Computed values

Task: estimate the SevenNet-0 (machine-learned potential) result for BeIn₂SiN₄ [I-42m].
Answer: conventional cell volume 192.5 Å³ and number of atoms in the cell 16

Task: estimate the SevenNet-0 (machine-learned potential) result for ZrTiO4 [P2/c].
Answer: unit cell volume (12 atoms) 131.4 Å³ and volume per atom 10.95 Å³

Task: estimate the PBE result for CdHgZn₃Te₅ [Cc].
Answer: volume of the conventional unit cell 1297 Å³ and number of formula units Z 4

Q: What does PBE give for Zn2InPO2 [I4/mmm]?
A: The volume of the unit cell (Z = 2) is 185.5 Å³ and the volume per atom is 15.46 Å³.

Task: estimate the HSE06 result for half-Heusler MnCoTe.
Answer: unit cell volume (Z = 4) 205.3 Å³

Q: What does SevenNet-0+D3(BJ) (machine-learned potential) give for BiSbSe₂Te [C2/m]?
A: The unit cell volume is 578.7 Å³ and the number of formula units Z is 4.

Q: What does r2SCAN+rVV10 give for CsGaSb₃As [Pnma]?
A: The conventional cell volume (Z = 4) is 785.3 Å³.

Q: What does r2SCAN give for NaAg₈Al₄ [I4/mmm]?
A: The unit cell volume (Z = 2) is 457.6 Å³.

Task: estimate the PBEsol result for NaSn3 [Pm-3m].
Answer: cell volume V 102.4 Å³ and number of formula units Z 1

Q: What does PBEsol give for In2S2Te [I41md]?
A: The unit cell volume is 621.2 Å³ and the number of atoms in the cell is 20.

Task: estimate the HSE06 result for YOsO₄ [P2₁/c].
Answer: unit cell volume 289.9 Å³ and number of atoms in the cell 24

Q: What does r2SCAN give for Ru3OsTe4Se4 [C2/m]?
A: The unit-cell volume is 504.8 Å³ and the number of formula units Z is 2.

Task: estimate the r2SCAN+rVV10 result for K3Cu3Se2S [Cmcm].
Answer: unit-cell volume 818.6 Å³ and number of formula units Z 4

Q: What does MS-B86bl give for Ga₄N₂AsSb [P-4m2]?
A: The volume of the conventional unit cell is 144.1 Å³ and the number of atoms in the cell is 8.

Q: What does Stillinger-Weber (force field) give for Cd3Hg2S5 [I-4m2]?
A: The cell volume V is 499.1 Å³ and the number of atoms in the cell is 20.

Q: What does PBEsol give for Cu₂ZnSnS₂Se₂ [P1]?
A: The volume of the unit cell is 168.3 Å³ and the number of atoms in the cell is 8.

Q: What does rVV10 give for As [P21/c]?
A: The conventional cell volume is 98.72 Å³, the number of atoms in the cell is 4 and the volume per atom is 24.68 Å³.

Q: What does N12 give for ZrTa₂AlC₄ [P1]?
A: The cell volume V is 173.0 Å³, the number of atoms in the cell is 16 and the volume per atom is 10.81 Å³.

Q: What does revPBE give for cubic SrTiO3 [Pm-3m]?
A: The unit cell volume (5 atoms) is 62.53 Å³.

Q: What does r2SCAN give for Pb₂FeTaO₆ (lead iron tantalate) [P4/mmm] (remark: not the ground state)?
A: The unit cell volume is 128.6 Å³ and the number of formula units Z is 1.

Task: estimate the LDA result for UTi2 [Fd-3m].
Answer: unit-cell volume (24 atoms) 411.4 Å³

Task: estimate the MACE-MPA-0 (machine-learned potential) result for Mn₂FeCoC₄ [C2].
Answer: volume of the conventional unit cell (16 atoms) 147.8 Å³ and volume per atom 9.235 Å³

Task: estimate the PET-OMAD-S (machine-learned potential) result for PbCdSSe [P2/m].
Answer: unit-cell volume (8 atoms) 192.9 Å³

Q: What does PBE give for CSi₅ [P3m1]?
A: The unit cell volume is 102.3 Å³ and the number of atoms in the cell is 6.